Calculated properties

crystal, symmetry, system, method, result
lanthanum aluminum oxide La3AlO6, Cmc21, -, first-order quasi-harmonic phonons in HSE06 (with r2SCAN's k-mesh correction), HSE06 bulk modulus (Reuss average) at 300 K 113.1 GPa; HSE06 average coefficient of linear thermal expansion between 300 and 1000 K 10.9 10⁻⁶/K; mean linear thermal expansivity α_V/3 at 300 K from HSE06 9.9 10⁻⁶/K; HSE06-calculated mean Grüneisen constant at 300 K 1.63; constant-pressure heat capacity C_p at 300 K (HSE06) 203 J/(mol K); (∂P/∂T)_V at 300 K (HSE06) 3.48 MPa/K
intermetallic La2Zn3, Cmcm, -, r²SCAN, energy above the convex hull 34 meV atom⁻¹; atomization energy per atom 2.79 eV/atom; electronic DOS g(E_F) 0.92 per eV per atom; unrenormalised electronic heat capacity coefficient 10.85 mJ/(mol K²); crystal density 6.46 g cm⁻³
SrNiSi, P4/nmm, +0.5% biaxial strain in the (001) plane, PBEsol+DMFT, γ_el 5.067 mJ/(mol K²)
strontium calcium oxide SrCa2O3, P-3m1, -, r²SCAN, "constant-volume heat capacity (Cv, 50 K) 15.0 J/(mol K); constant-volume heat capacity (Cv, 100 K) 57.0 J/(mol K); constant-volume heat capacity (Cv, 200 K) 109.8 J/(mol K); constant-volume heat capacity (Cv, 298 K) 129.0 J/(mol K); constant-volume heat capacity (Cv, 600 K) 144.0 J/(mol K); constant-volume heat capacity (Cv, 1000 K) 147.6 J/(mol K)"
GaAlPN, P-4m2, -, GGA-PBEsol, minimum optical phonon frequency ω_min at the Γ point (imaginary modes negative) 91.81 cm⁻¹; directionally averaged linear coefficient of thermal expansion (CTE) at 300 K 4.765 10⁻⁶/K; mean Gruneisen parameter ⟨γ⟩ (300 K) 0.799; C_p at 300 K 79.36 J/(mol K); absolute entropy at 298.15 K 78.52 J/(mol K)
intermetallic Co2Pt3Ni2, I4mm, -, PBEsol+DMFT, γ_el 112.56 mJ/(mol K²)
copper beryllium telluride Cu2Be13Te14, P3m1, -, "r2SCAN+rVV10, harmonic", "ω_upper/ω_lower of the lowest phonon gap (r2SCAN, 1 if none) 1.23; E_ZPE (r2SCAN) 49.3 meV atom⁻¹; vib. entropy (298 K, r2SCAN) 812 J/(mol K)"
ScPtPdIn, F-43m, "(110) surface, 4.6 Å film", PBEsol+DMFT, γ_el 5.208 mJ/(mol K²)
intermetallic ScAgGa2, P4/mmm, -, r²SCAN, energy above the convex hull 71 meV atom⁻¹; atomization energy per atom 3.54 eV/atom; electronic DOS g(E_F) 0.46 per eV per atom; unrenormalised electronic heat capacity coefficient 4.32 mJ/(mol K²); crystal density 6.93 g cm⁻³
intermetallic PtAgRu6, P2/m, -, PBEsol+DMFT, γ_el 20.168 mJ/(mol K²)
sodium platinum sulfide Na2PtS2, Cmc21, -, "r2SCAN+rVV10, quasi-harmonic to first order, at constant pressure, with the electrons' part, if any", "C_P (r²SCAN, T = 300 K) 118.0 J/(mol K)"
Zn4B2S6O25, P-3, -, r²SCAN, vibrational entropy S_vib at T = 50 K 48 J/(mol K); vibrational entropy S_vib at T = 100 K 166 J/(mol K); vibrational entropy S_vib at T = 200 K 400 J/(mol K); vibrational entropy S_vib at T = 298 K 603 J/(mol K); vibrational entropy S_vib at T = 600 K 1077 J/(mol K); vibrational entropy S_vib at T = 1000 K 1495 J/(mol K)